Computed values

At the PBE0 level, Mn2Sc Laves phase shows a spin moment of Mn of 4.17 μB.
At the r2SCAN level, Cu2ScInO4 (P-3m1) shows a shear modulus of 44.1 GPa, a Young's modulus of 120 GPa, a Poisson ratio of 0.36, a density of 5.52 g/cm³, a hydrostatic bulk modulus of 138 GPa and a universal anisotropy index of 2.8.
According to r2SCAN, CoB (P-6m2) (remark: without LO-TO splitting) has a highest zone-center phonon of 575 cm-1.
According to r2SCAN, Ca2B2O5 (P2_1/c) (remark: without LO-TO splitting) has a highest zone-center phonon of 1470 cm-1.
According to PET-MAD, on structures that it relaxed and DFT didn't, the (110) surface of SrPdIn2 (Cmcm) (remark: on (110), next to Pd) has a barrier to splitting gaseous H2 by a learned potential, which relaxed the structures of 0.25 eV, a barrier to splitting adsorbed H2 by a learned potential, which relaxed the structures of 0.40 eV and a transition-state energy for splitting H2 by a learned potential, which relaxed the structures of 0.25 eV.
At the HSE06 level, VMn2 (I4/mmm) shows an elastic Debye temperature of 656.0 K.
According to r²SCAN+rVV10, amorphous Ti48Ta25Hf7Te20 oxide (remark: a learned potential made the glass; this method failed its lab check; its conductivities tend to be low) has a Allen-Feldman thermal conductivity (600 K) of 0.864 W/(m K).
According to r2SCAN, Ru2Ga2Cu3CaO12 (C2/m) has an energy above hull of 7 meV/atom, a cohesive energy of 4.80 eV/atom and a density of 6.35 g/cm³.
According to r2SCAN, ZnAu2IrBa8 (P2/m) has an elastic constant (C46) of -0.5 GPa.
At the r²SCAN+rVV10 level, TlI(010) on SiC2N4(111) shows a shortest distance across of 2.49 Å.
At the r2SCAN level, Al2Cu3La (Cmmm) shows an absorption of a small sphere in water (400 to 700 nm) of 17 μm²/μm³ and an absorption of a small sphere in water (700 to 1350 nm) of 6.2 μm²/μm³.
At the r²SCAN with HSE06 band edges level, a titanium vacancy in Ti3Ca2O8 (C2/m) (Wyck. 4h, x/a = 0, y/b = 0.27, z/c = 0.5, allowed chemical potentials that minimize the defect's E_f) shows a formation energy with Fermi level at valence band top (charge -4) of 12.70 eV.
At the PBEsol level, Nb2Cu (I4/mcm) shows a lowest optical phonon at the zone centre (negative if imaginary) of 101.5 cm⁻¹.
At the r²SCAN+rVV10 shifted to the HSE06 gap level, Ca5Sn2As6 (Pbam) shows a refractive index at long wavelengths of 3.33, an electronic permittivity of 11.1, a refractive index at 589 nm of 3.91, a birefringence at long wavelengths of 0.266, a birefringence at 589 nm of 0.080 and an onset of direct absorption at 1 per μm of 1.01 eV.
At the r²SCAN+rVV10 with HSE06 band edges level, Ti3Al(10-10) deposited on KYS2(10-14) (remark: this method failed a lab check: a barrier's change between two metals on one substrate) shows an electron barrier of 0.416 eV and a hole barrier of 2.84 eV.
At the r2SCAN level, Cs6TeSO8F2 (F-43m) (+1.5% (111) biaxial strain) (remark: doubtful) shows a hole mass (harmonic mean over directions) of 4.366 m_e.